Computed values

According to r2SCAN with HSE06 band edges, substitutional chlorine on the oxygen site in α-strontium phosphate [R3̄m, #166] (site 6c at 0 0 0.33) has a zero-phonon energy for hole capture at a centre of charge -1 of 4.57 eV, a relaxation energy for hole capture in charge state -1 of 2.14 eV, a mean phonon energy ħω for hole capture at q = -1 of 75 meV, a lower limit of the Huang-Rhys parameter for hole capture at q = -1 of 28.5, a classical hole capture barrier from the configuration coordinate diagram (initial charge -1) of 0.69 eV and an Eem (radiative h⁺ capture, initial charge -1) of 2.43 eV.

At the r2SCAN with HSE06 band edges level, Al on Sc's site in Sr6Sc2Al4O15 [C2] (remark: further charges may be stable) shows a ZPL energy for electron capture by the +1 charge state of 4.73 eV, a Franck–Condon shift for electron capture at charge +1 of 1.36 eV, a mean phonon energy ħω for electron capture at q = +1 of 60 meV, a lower limit on the Huang–Rhys factor for electron capture by a center of charge +1 of 22.7, a classical electron capture barrier ΔEb (initial charge +1) of 2.11 eV and a PL peak position for radiative electron capture by the +1 charge state of 3.38 eV.

According to r2SCAN with HSE06 band edges, substitutional cobalt on the niobium site in barium metaniobate [Pbam, #55] has a ZPL energy for electron capture by the -1 charge state of 2.38 eV, a Franck–Condon shift for electron capture at charge -1 of 0.72 eV, a mean phonon energy ħω for electron capture at q = -1 of 80 meV, a lower limit on the Huang–Rhys factor for electron capture by a center of charge -1 of 9.0, a classical electron capture barrier ΔEb (initial charge -1) of 0.95 eV and a PL peak position for radiative electron capture by the -1 charge state of 1.66 eV.

According to r2SCAN with HSE06 band edges, substitutional vanadium on the titanium site in Sm₂Ti₂O₅S₂ [I4/mmm, #139] has a zero-phonon energy for hole capture at a centre of charge -1 of 1.22 eV, a relaxation energy for hole capture in charge state -1 of 0.70 eV, a mean phonon energy ħω for hole capture at q = -1 of 79 meV, a lower limit of the Huang-Rhys parameter for hole capture at q = -1 of 8.9 and a classical hole capture barrier from the configuration coordinate diagram (initial charge -1) of 0.10 eV.

According to r2SCAN with HSE06 band edges, substitutional fluorine on the selenium site in CuZn₂AlSe₄ [I4̄2m, #121] has a zero-phonon energy for hole capture at a centre of charge -1 of 1.20 eV, a relaxation energy for hole capture in charge state -1 of 0.44 eV, a mean phonon energy ħω for hole capture at q = -1 of 16 meV, a lower limit of the Huang-Rhys parameter for hole capture at q = -1 of 26.9, a classical hole capture barrier from the configuration coordinate diagram (initial charge -1) of 0.33 eV and an Eem (radiative h⁺ capture, initial charge -1) of 0.76 eV.

At the r2SCAN with HSE06 band edges level, Li vacancy in NaLi3SiO4 [I41/a] (site 16f at 0.0 0.39 0.32) (remark: further charges may be stable) shows a ZPL energy for electron capture by the 0 charge state of 4.54 eV, a Franck–Condon shift for electron capture at charge 0 of 1.31 eV, a mean phonon energy ħω for electron capture at q = 0 of 79 meV, a lower limit on the Huang–Rhys factor for electron capture by a center of charge 0 of 16.7, a classical electron capture barrier ΔEb (initial charge 0) of 1.99 eV and a PL peak position for radiative electron capture by the 0 charge state of 3.23 eV.

According to r2SCAN with HSE06 band edges, interstitial Mo in scheelite-type CaMoO4 [I41/a] (remark: further charges may be stable) has a ZPL energy for electron capture by the +3 charge state of 2.83 eV, a Franck–Condon shift for electron capture at charge +3 of 0.94 eV, a mean phonon energy ħω for electron capture at q = +3 of 49 meV, a lower limit on the Huang–Rhys factor for electron capture by a center of charge +3 of 19.2, a classical electron capture barrier ΔEb (initial charge +3) of 0.95 eV and a PL peak position for radiative electron capture by the +3 charge state of 1.89 eV.

According to r2SCAN with HSE06 band edges, substitutional vanadium on the palladium site in Ca₂PdO₄ [Pbam, #55] (remark: further charges may be stable) has a zero-phonon energy for hole capture at a centre of charge 0 of 1.42 eV, a relaxation energy for hole capture in charge state 0 of 0.87 eV, a classical hole capture barrier from the configuration coordinate diagram (initial charge 0) of 0.08 eV and an Eem (radiative h⁺ capture, initial charge 0) of 0.54 eV.

According to r2SCAN with HSE06 band edges, substitutional lithium on the strontium site in Sr₃B₆O₁₁F₂ [P2₁, #4] (site 2a at 0.02 0 0.24) (remark: further charges may be stable) has a ZPL energy for electron capture by the 0 charge state of 5.45 eV, a Franck–Condon shift for electron capture at charge 0 of 1.61 eV, a mean phonon energy ħω for electron capture at q = 0 of 101 meV, a classical electron capture barrier ΔEb (initial charge 0) of 2.27 eV, a PL peak position for radiative electron capture by the 0 charge state of 3.83 eV and an emission bandwidth at room temperature for electron capture by a center of charge 0 of 0.97 eV.

At the r2SCAN with HSE06 band edges level, substitutional fluorine on the oxygen site in magnesium orthovanadate [R3̄m, #166] (site 18h at 0.15 0.85 0.58) shows a zero-phonon energy for hole capture at a centre of charge 0 of 3.06 eV, a relaxation energy for hole capture in charge state 0 of 1.16 eV, a mean phonon energy ħω for hole capture at q = 0 of 74 meV, a lower limit of the Huang-Rhys parameter for hole capture at q = 0 of 15.6, a classical hole capture barrier from the configuration coordinate diagram (initial charge 0) of 0.77 eV and an Eem (radiative h⁺ capture, initial charge 0) of 1.90 eV.

At the r2SCAN with HSE06 band edges level, an yttrium monovacancy in Y₆MoO₁₂ [R3̄, #148] (remark: further charges may be stable) shows a zero-phonon energy for hole capture at a centre of charge 0 of 1.84 eV and a relaxation energy for hole capture in charge state 0 of 1.53 eV.

At the r2SCAN with HSE06 band edges level, substitutional vanadium on the copper site in Y₃CuO₆ [P1̄, #2] (remark: further charges may be stable) shows a zero-phonon energy for hole capture at a centre of charge +1 of 1.19 eV, a relaxation energy for hole capture in charge state +1 of 0.63 eV, a classical hole capture barrier from the configuration coordinate diagram (initial charge +1) of 0.12 eV and an Eem (radiative h⁺ capture, initial charge +1) of 0.55 eV.

According to r2SCAN+rVV10 with HSE06 band edges, substitutional silicon on the tungsten site in 2H-tungsten disulfide [P6₃/mmc, #194] has a zero-phonon energy for hole capture at a centre of charge -2 of 0.88 eV, a relaxation energy for hole capture in charge state -2 of 0.04 eV, an Eem (radiative h⁺ capture, initial charge -2) of 0.84 eV and an emission bandwidth at room temperature for hole capture by a center of charge -2 of 0.11 eV.

At the r2SCAN with HSE06 band edges level, interstitial magnesium in polar orthorhombic hafnium oxide [Pca2₁, #29] (remark: further charges may be stable) shows a zero-phonon energy for hole capture at a centre of charge +1 of 4.85 eV, a relaxation energy for hole capture in charge state +1 of 1.30 eV, a mean phonon energy ħω for hole capture at q = +1 of 56 meV, a lower limit of the Huang-Rhys parameter for hole capture at q = +1 of 23.4, a classical hole capture barrier from the configuration coordinate diagram (initial charge +1) of 2.42 eV and an Eem (radiative h⁺ capture, initial charge +1) of 3.55 eV.

According to r2SCAN with HSE06 band edges, interstitial Mn in zinc-blende GaAs [F-43m] (remark: further charges may be stable) has a zero-phonon energy for hole capture at a centre of charge +1 of 1.05 eV, an Eem (radiative h⁺ capture, initial charge +1) of 0.55 eV and an emission bandwidth at room temperature for hole capture by a center of charge +1 of 0.38 eV.

According to r2SCAN with HSE06 band edges, Nb on Si's site in 3C-SiC [F-43m] (remark: further charges may be stable) has a zero-phonon energy for hole capture at a centre of charge 0 of 2.02 eV, a relaxation energy for hole capture in charge state 0 of 0.30 eV, a mean phonon energy ħω for hole capture at q = 0 of 86 meV, a lower limit of the Huang-Rhys parameter for hole capture at q = 0 of 3.5, a classical hole capture barrier from the configuration coordinate diagram (initial charge 0) of 2.51 eV and an Eem (radiative h⁺ capture, initial charge 0) of 1.72 eV.

At the r2SCAN with HSE06 band edges level, substitutional fluorine on the oxygen site in Al₂MoO₆ [P4₂/mnm, #136] (site 4f at 0.3 0.3 0) (remark: further charges may be stable; Its formation energy is below zero at every Fermi level, so either the crystal takes up this defect in bulk, or a competing phase that would limit it isn't listed) shows a zero-phonon energy for hole capture at a centre of charge 0 of 1.65 eV, a relaxation energy for hole capture in charge state 0 of 0.77 eV, a mean phonon energy ħω for hole capture at q = 0 of 84 meV, a lower limit of the Huang-Rhys parameter for hole capture at q = 0 of 9.2, a classical hole capture barrier from the configuration coordinate diagram (initial charge 0) of 0.25 eV and an Eem (radiative h⁺ capture, initial charge 0) of 0.88 eV.

According to r2SCAN+rVV10 with HSE06 band edges, substitutional nitrogen on the selenium site in ordered SrSe₀.₇₅S₀.₂₅ [R3̄m, #166] (site 6c at 0 0 0.25) has a ZPL energy for electron capture by the 0 charge state of 1.69 eV, a Franck–Condon shift for electron capture at charge 0 of 0.71 eV, a mean phonon energy ħω for electron capture at q = 0 of 18 meV, a lower limit on the Huang–Rhys factor for electron capture by a center of charge 0 of 38.8, a classical electron capture barrier ΔEb (initial charge 0) of 0.33 eV and a PL peak position for radiative electron capture by the 0 charge state of 0.97 eV.

According to r2SCAN with HSE06 band edges, Al on Sn's site in Li2ZnSnSe4 [Pc] has a ZPL energy for electron capture by the 0 charge state of 1.98 eV, a Franck–Condon shift for electron capture at charge 0 of 0.71 eV, a mean phonon energy ħω for electron capture at q = 0 of 26 meV, a lower limit on the Huang–Rhys factor for electron capture by a center of charge 0 of 27.6, a classical electron capture barrier ΔEb (initial charge 0) of 0.57 eV and a PL peak position for radiative electron capture by the 0 charge state of 1.27 eV.

According to r2SCAN+rVV10 with HSE06 band edges, interstitial fluorine in hexagonal boron nitride (remark: further charges may be stable) has a ZPL energy for electron capture by the 0 charge state of 4.08 eV, a Franck–Condon shift for electron capture at charge 0 of 0.94 eV, a mean phonon energy ħω for electron capture at q = 0 of 107 meV, a classical electron capture barrier ΔEb (initial charge 0) of 2.64 eV, a PL peak position for radiative electron capture by the 0 charge state of 3.14 eV and an emission bandwidth at room temperature for electron capture by a center of charge 0 of 0.76 eV.

At the r2SCAN with HSE06 band edges level, Li on Ca's site in Ba2Ca(BO3)2 [C2/m] (remark: further charges may be stable) shows a ZPL energy for electron capture by the 0 charge state of 4.56 eV, a Franck–Condon shift for electron capture at charge 0 of 1.30 eV, a mean phonon energy ħω for electron capture at q = 0 of 76 meV, a lower limit on the Huang–Rhys factor for electron capture by a center of charge 0 of 17.1, a classical electron capture barrier ΔEb (initial charge 0) of 2.03 eV and a PL peak position for radiative electron capture by the 0 charge state of 3.25 eV.

According to r2SCAN with HSE06 band edges, a magnesium monovacancy in MgScGaO₄ [Imma, #74] (remark: further charges may be stable) has a ZPL energy for electron capture by the -1 charge state of 2.79 eV, a Franck–Condon shift for electron capture at charge -1 of 1.19 eV, a mean phonon energy ħω for electron capture at q = -1 of 56 meV, a lower limit on the Huang–Rhys factor for electron capture by a center of charge -1 of 21.0, a classical electron capture barrier ΔEb (initial charge -1) of 0.54 eV and a PL peak position for radiative electron capture by the -1 charge state of 1.61 eV.

According to r2SCAN+rVV10 with HSE06 band edges, a rubidium monovacancy in RbKS [Pnma, #62] (remark: further charges may be stable) has a ZPL energy for electron capture by the 0 charge state of 2.48 eV, a Franck–Condon shift for electron capture at charge 0 of 0.56 eV, a mean phonon energy ħω for electron capture at q = 0 of 18 meV, a lower limit on the Huang–Rhys factor for electron capture by a center of charge 0 of 30.4, a classical electron capture barrier ΔEb (initial charge 0) of 1.66 eV and a PL peak position for radiative electron capture by the 0 charge state of 1.92 eV.

At the r2SCAN with HSE06 band edges level, interstitial arsenic in barium arsenate [R3̄m, #166] shows a ZPL energy for electron capture by the +3 charge state of 3.41 eV, a Franck–Condon shift for electron capture at charge +3 of 2.36 eV, a mean phonon energy ħω for electron capture at q = +3 of 36 meV, a lower limit on the Huang–Rhys factor for electron capture by a center of charge +3 of 66.4 and a PL peak position for radiative electron capture by the +3 charge state of 1.05 eV.

According to r2SCAN with HSE06 band edges, Mg on Y's site in Y6WO12 [R-3] (remark: further charges may be stable) has a ZPL energy for electron capture by the 0 charge state of 3.45 eV, a Franck–Condon shift for electron capture at charge 0 of 1.37 eV, a mean phonon energy ħω for electron capture at q = 0 of 54 meV, a lower limit on the Huang–Rhys factor for electron capture by a center of charge 0 of 25.3, a classical electron capture barrier ΔEb (initial charge 0) of 0.79 eV and a PL peak position for radiative electron capture by the 0 charge state of 2.08 eV.

At the HSE06 level, substitutional carbon on the sulfur site in zincblende zinc sulfide shows a zero-phonon energy for hole capture at a centre of charge -2 of 2.03 eV, a relaxation energy for hole capture in charge state -2 of 0.49 eV, a mean phonon energy ħω for hole capture at q = -2 of 37 meV, a lower limit of the Huang-Rhys parameter for hole capture at q = -2 of 13.2, a classical hole capture barrier from the configuration coordinate diagram (initial charge -2) of 1.23 eV and an Eem (radiative h⁺ capture, initial charge -2) of 1.55 eV.

According to r2SCAN with HSE06 band edges, a palladium monovacancy in Ti₂Pd₂AlSb [I4̄2d, #122] (remark: further charges may be stable) has a ZPL energy for electron capture by the +1 charge state of 0.66 eV, a Franck–Condon shift for electron capture at charge +1 of 0.09 eV, a PL peak position for radiative electron capture by the +1 charge state of 0.58 eV and an emission bandwidth at room temperature for electron capture by a center of charge +1 of 0.16 eV.

According to r2SCAN with HSE06 band edges, substitutional potassium on the barium site in B8 barium oxide has a ZPL energy for electron capture by the 0 charge state of 3.36 eV, a Franck–Condon shift for electron capture at charge 0 of 0.72 eV, a mean phonon energy ħω for electron capture at q = 0 of 33 meV, a lower limit on the Huang–Rhys factor for electron capture by a center of charge 0 of 21.8, a classical electron capture barrier ΔEb (initial charge 0) of 2.45 eV and a PL peak position for radiative electron capture by the 0 charge state of 2.65 eV.

According to DD-RSH-CAM, substitutional oxygen on the phosphorus site in zincblende gallium phosphide [F4̄3m, #216] has a zero-phonon energy for hole capture at a centre of charge 0 of 1.33 eV.

At the HSE06 level, substitutional zirconium on the lithium site in rhombohedral lithium niobate [R3c, #161] shows a zero-phonon energy for hole capture at a centre of charge +2 of 4.06 eV, a relaxation energy for hole capture in charge state +2 of 0.52 eV, a mean phonon energy ħω for hole capture at q = +2 of 87 meV, a lower limit of the Huang-Rhys parameter for hole capture at q = +2 of 5.9, a classical hole capture barrier from the configuration coordinate diagram (initial charge +2) of 6.05 eV and an Eem (radiative h⁺ capture, initial charge +2) of 3.54 eV.

According to r2SCAN with HSE06 band edges, substitutional nitrogen on the oxygen site in cubic perovskite barium zirconate has a ZPL energy for electron capture by the 0 charge state of 2.81 eV.

At the r2SCAN+rVV10 with HSE06 band edges level, calcium on the lithium site in LiCaYBr₆ [P3̄1c, #163] (remark: further charges may be stable) shows a zero-phonon energy for hole capture at a centre of charge 0 of 4.17 eV, a relaxation energy for hole capture in charge state 0 of 0.75 eV, a mean phonon energy ħω for hole capture at q = 0 of 23 meV, a lower limit of the Huang-Rhys parameter for hole capture at q = 0 of 32.7, a classical hole capture barrier from the configuration coordinate diagram (initial charge 0) of 3.93 eV and an Eem (radiative h⁺ capture, initial charge 0) of 3.42 eV.